DFT results

Task: estimate the r2SCAN+rVV10 result for Tl5US5 [C2/m].
Answer: sizes of spin moments (with spin-orbit coupling, U) 1.11 μB

Q: What does r2SCAN+rVV10 give for RbBiMnTe3 [P21/m]?
A: The sizes of spin moments (with spin-orbit coupling, Mn) is 4.28 μB.

Task: estimate the r2SCAN+U result for Sr$_{2}$LaUO$_{6}$ [P2$_{1}$/c].
Answer: sizes of spin moments (with spin-orbit coupling, U) 0.84 μB and net spin moment (with spin-orbit coupling) 0.95 μB per formula unit

Task: estimate the r2SCAN+rVV10 result for Mn$_{3}$Pd$_{2}$Te$_{8}$ [C2/m].
Answer: sizes of spin moments (with spin-orbit coupling, Te) 0.13 μB

Task: estimate the r²SCAN result for Ti$_{2}$PdAu [P4/mmm].
Answer: sizes of spin moments (with spin-orbit coupling, Ti) 0.73 μB

Q: What does r²SCAN give for Ni4PdPt4 [I4/mmm]?
A: The sizes of spin moments (with spin-orbit coupling, Ni) is 0.99 μB, the sizes of spin moments (with spin-orbit coupling, Pd) is 0.34 μB, the sizes of spin moments (with spin-orbit coupling, Pt) is 0.35 μB and the net spin moment (with spin-orbit coupling) is 5.38 μB per formula unit.

Task: estimate the r2SCAN+rVV10 result for NpPdBi [F-43m].
Answer: sizes of spin moments (with spin-orbit coupling, Np) 3.56 μB

Task: estimate the r²SCAN result for Ba$_{2}$EuReO$_{6}$ [Fm-3m].
Answer: sizes of spin moments (with spin-orbit coupling, Eu) 6.24 μB, sizes of spin moments (with spin-orbit coupling, Re) 0.66 μB and net spin moment (with spin-orbit coupling) 7.91 μB per formula unit

Task: estimate the r²SCAN result for ThVB$_{4}$ [Cmmm].
Answer: sizes of spin moments (with spin-orbit coupling, V) 1.00 μB

Task: estimate the r2SCAN+U+rVV10 result for NaTl$_{2}$MnBr$_{6}$ [P-1].
Answer: sizes of spin moments (with spin-orbit coupling, Mn) 4.00 μB and net spin moment (with spin-orbit coupling) 4.01 μB per formula unit

Q: What does r²SCAN give for FePdOTe [P4/nmm]?
A: The sizes of spin moments (with spin-orbit coupling, Fe) is 3.53 μB.

Q: What does r²SCAN give for Gd$_{4}$Au$_{2}$O$_{9}$ [Pbcn]?
A: The sizes of spin moments (with spin-orbit coupling, Gd) is 6.83 μB.